Computed values

Cu₃In intermetallic [P6₃/mmc, no. 194] by SevenNet-l3i5 (machine-learned potential) => unit cell volume (8 atoms) 114.6 Å³
MoCo2 [P63/mmc] by PET-OMat-S (machine-learned potential) => unit cell volume (Z = 4) 144.1 Å³
In₂B₃P₂Sb₃ [Imm2, no. 44] by SCAN+rVV10 => unit cell volume (20 atoms) 431.4 Å³, volume per atom 21.57 Å³
Mo3Al2 [P4/mbm] by PET-OMat-S (machine-learned potential) => unit cell volume (Z = 2) 154.0 Å³
Fe₂P₂O₇ [P2₁/c, no. 14] by MACE-MPA-0 (machine-learned potential) => unit cell volume (Z = 4) 517.4 Å³
HfTaN [P4/nmm] by r²SCAN => unit cell volume (Z = 2) 84.55 Å³
Ge2Sb4Se3Te5 [R3m] by r2SCAN+rVV10 => unit cell volume (hexagonal axes) 1176 Å³, number of formula units Z 3
PdAl intermetallic [Pnma, no. 62] by r²SCAN => unit cell volume (Z = 4) 114.8 Å³
potassium bismuth copper chloride KBiCuCl₆ [C2, no. 5] by r2SCAN+rVV10 => unit cell volume (18 atoms) 516.6 Å³
VRuCoPt intermetallic [Pmmm, no. 47] by GGA-PBEsol => unit cell volume 50.62 Å³, number of formula units Z 1
tantalum germanide TaGe [I4₁/amd, no. 141] by mBEEF => unit cell volume 127.9 Å³, number of formula units Z 4
cobalt tin boride Co₆Sn₅B₂ [P6̄2m, no. 189] by r²SCAN => unit cell volume 180.3 Å³, number of formula units Z 1, volume per atom 13.87 Å³
Heusler MnRh₂Sn by optPBE-vdW => unit cell volume 251.1 Å³, number of atoms in the cell 16
CsBa₂Au₃ intermetallic [P3̄m1, no. 164] by GGA-PBE => unit cell volume (Z = 1) 206.3 Å³
Ba₃OTe₂ [Pnma, no. 62] by r2SCAN+rVV10 => unit cell volume 871.9 Å³, number of formula units Z 4
ytterbium actinium sulfide YbAcS₃ [Cmcm, no. 63] by r²SCAN => unit cell volume (Z = 4) 502.4 Å³